DFT results

formula, space group, system, functional, remark, result
AgNiO(AsO4), P-1, -, r2SCAN+U and HSE06, -, static k value 14.5
monoclinic ordered SnSe₀.₂S₀.₈, "C2/m, no. 12", holes, HSE06+SOC, -, peak relaxation-time-normalized power factor at 600 K with S at least 100 μV K⁻¹ in absolute value 25 ×10¹⁰ W/(m K² s); peak relaxation-time-normalized power factor at 900 K with S at least 100 μV K⁻¹ in absolute value 52 ×10¹⁰ W/(m K² s)
tetragonal silver indium aluminum selenide (AgIn₄AlSe₈), "P4̄2m, no. 111", at 600 K, r2SCAN+rVV10, -, Λ_median of heat-carrying phonons 9.1 nm; v_median of heat-carrying phonons 1.4 km s⁻¹; τ_median of heat-conducting phonons 5.9 ps
hexagonal Ti₄GaC₂O, "P6̄m2, no. 187", -, r²SCAN, -, DOS within ~0.2 eV of EF 0.360 states/eV per atom
AgGa2Al3, C2/m, -, r²SCAN, -, volume per atom 16.5 Å³ per atom
rhombohedral AlSbO₃, "R3̄, no. 148", -, r2SCAN+rVV10, -, K0 49 GPa
orthorhombic Zr-Ti-Ni compound ZrTiNi, "Pnma, no. 62", -, r²SCAN, -, elastic tensor component C11 181 GPa; elastic tensor component C12 118 GPa; elastic tensor component C13 124 GPa; elastic tensor component C22 168 GPa; elastic tensor component C23 105 GPa; elastic tensor component C33 179 GPa
orthorhombic copper manganese hafnium selenide (CuMnHfSe₄), "Imma, no. 74", -, r²SCAN, -, log-log slope of magnetic moment versus volume 0.53; inverse volume compressibility 69.7 GPa
tetragonal Sn₃AsSe₂, "I4/mmm, no. 139", -, r2SCAN+rVV10, -, Sn 5s partial density of states at the Fermi level per eV per Sn atom 0.13; Sn 5p partial density of states at the Fermi level per eV per Sn atom 0.15; As 4s partial density of states at the Fermi level per eV per As atom 0.024; As 4p partial density of states at the Fermi level per eV per As atom 0.41; Se 4p partial density of states at the Fermi level per eV per Se atom 0.21
trigonal Ca₃Al₃SbSi₂O₁₄, "P321, no. 150", -, r²SCAN, -, rms thermal displacement of Si atoms parallel to c at 298 K 0.070 Å; 298 K rms displacement ⟨u_⊥c²⟩^(1/2) of silicon atoms 0.074 Å; rms thermal displacement of O atoms parallel to c at 298 K 0.087 Å; 298 K rms displacement ⟨u_⊥c²⟩^(1/2) of oxygen atoms 0.098 Å
orthorhombic Ca-Rh-In compound CaRhIn₄(1 0 1) slab, "Pmma, no. 51", a half layer of In termination above Ca, r²SCAN, -, surface energy γ 0.89 J m⁻²
monoclinic La-Pd-Cu compound La₃Pd₄Cu₂, "C2/m, no. 12", -, r²SCAN, -, unscreened plasma energy of the conduction electrons 3.48 eV; smallest eigenvalue of the unscreened plasma frequency tensor 2.89 eV; lowest plasmon energy 9.59 eV; opaque-surface solar absorptance α_sol 47 %; luminous transmittance of a 10 nm thick film 25 %; spectral width of the hyperbolic regime 0.00 eV
monoclinic ordered ZnS₀.₆Te₀.₄, "C2, no. 5", +1.5% uniaxial strain along [010], PET-OMat-S (machine-learned potential), -, lowest optical phonon frequency at Γ (imaginary shown as negative) 68.99 cm⁻¹
orthorhombic ordered Sr₀.₅Ca₁.₅Ge, "Pmc2₁, no. 26", "Hᵢ, in the growth that favours it most", r2SCAN with HSE06 band edges, -, formation energy in the +1 charge state with the Fermi level at the valence band maximum 0.58 eV; formation energy in the -1 charge state with the Fermi level at the valence band maximum 0.99 eV
monoclinic calcium molybdenum boride (CaMoB₃), "P2₁/m, no. 11", -, the RPA on the volume (on r2SCAN's orbitals), -, V_RPA 11.52 Å³ per atom
rhombohedral lithium lead tin chloride (Li₂PbSnCl₆), "R3, no. 146", -, r²SCAN, -, "lowest optical phonon frequency at Γ (imaginary shown as negative) 51.17 cm⁻¹; relative permittivity εr (electronic contribution, averaged over directions) 3.672; isotropically averaged refractive index n(λ → ∞) 1.916; optical birefringence (extraordinary minus ordinary) -0.022"
cubic Mg-Zn-In compound MgZnIn, "F4̄3m, no. 216", -, HSE, -, lowest optical phonon frequency at Γ (imaginary shown as negative) 139.1 cm⁻¹
Tl2Fe(SeO3)2, C2/m, -, HSE, -, calculated VBM–CBM gap 1.66 eV
tetragonal Zn₂GeSe₄, "I4̄2m, no. 121", -, r²SCAN, signs depend on the cell's orientation, piezoelectric strain coefficient d14 -0.9 pC/N; piezoelectric strain coefficient d36 -3.7 pC/N
tetragonal potassium manganese phosphide (KMnP), "P4/nmm, no. 129", -, r2SCAN+SOC, -, magnetic anisotropy constant K 0.34 MJ/m³; magnetic anisotropy energy (MAE) 0.14 meV per magnetic atom
SrRuO3, Pnma, -, "r2SCAN, with independent particles", -, extinction coefficient k of the film at 365 nm 1.48; film n at 365 nm 2.27
non-crystalline O₀.₆₃₆₄Zr₀.₁₈₁₈Al₀.₁₈₁₈, -, "P_O, mean over sites", HSE, this method failed its lab check; a learned potential made the glass, effective correlation energy U for charge state 0 -1.06 eV
orthorhombic C₁₈H₃BF₁₂, "Aea2, no. 41", -, r2SCAN+rVV10, -, boron electric field gradient (Vzz) 4.20 ×10²¹ V/m²; B-site field-gradient asymmetry parameter 0.03; abs(CQ) for B 4.12 MHz; frequency of the uppermost B NQR line 2.06 MHz
Ag2InAlO4, P-3m1, "Ag on In's site, in equilibrium with the phases into which the crystal would decompose", r2SCAN with HSE06 band edges, -, formation energy in the -1 charge state with the Fermi level at the valence band maximum 2.51 eV; formation energy in the -2 charge state with the Fermi level at the valence band maximum 4.92 eV